Calculated properties

According to r²SCAN+rVV10, amorphous C51Si49 at 2.469 g/cm³ (remark: a learned potential made the glass) has a Young's modulus of elasticity of 219.029 GPa, an average bond length of 1.929 Å, a formation energy relative to the pure elements of 0.287 eV/atom and a pressure (−Tr(σ)/3) of -12.281 GPa.
According to r²SCAN+rVV10, amorphous C90Si10 at 3.299 g/cm³ (remark: a learned potential made the glass) has a Young's modulus of elasticity of 645 GPa, an average coordination number of 3.91, an average bond length of 1.616 Å, a formation energy relative to the pure elements of 0.605 eV/atom and a pressure (−Tr(σ)/3) of 13 GPa.